LaMnAl11 (space group C2/m, no. 12) / r²SCAN / net magnetization 0.00 Bohr magnetons per atom